* K2LaInBr6 (P2_1/c): r²SCAN+rVV10 quadrupole coupling size (La) 7.36 MHz, highest NQR line (La) 1.50 MHz, field gradient Vzz (In) 1.47 ×10²¹ V/m², field gradient's asymmetry (In) 0.79, quadrupole coupling size (In) 27.4 MHz, highest NQR line (In) 4.33 MHz
* UCrGa2 (P2_1/m): r2SCAN quadrupole coupling size (Ga) 15.2 MHz, highest NQR line (Ga) 8.06 MHz
* C15H14BrCuN3O2 (P-1): r²SCAN+rVV10 quadrupole coupling size (Br) 145 MHz, highest NQR line (Br) 78.8 MHz
* SrZrO3 (P4/mbm): r2SCAN quadrupole coupling size (Zr) 1.66 MHz, highest NQR line (Zr) 0.497 MHz
* CmCoH6 (R-3m): r2SCAN quadrupole coupling size (H) 0.074 MHz, highest NQR line (H) 0.063 MHz
* KBaAmWO6 (F-43m): r2SCAN quadrupole coupling size (Ba) 5.99 MHz, highest NQR line (Ba) 3.00 MHz, field gradient Vzz (W) -1.76 ×10²¹ V/m², field gradient's asymmetry (W) 0.09, field gradient Vzz (O) -1.55 ×10²¹ V/m², field gradient's asymmetry (O) 0.33
* EuNi2P4 (Fddd): r2SCAN quadrupole coupling size (Ni) 7.40 MHz, highest NQR line (Ni) 3.81 MHz, field gradient Vzz (P) 7.08 ×10²¹ V/m², field gradient's asymmetry (P) 0.88
* Sr3ZnGa (Cmcm): r²SCAN+rVV10 quadrupole coupling size (Ga) 4.10 MHz, highest NQR line (Ga) 2.10 MHz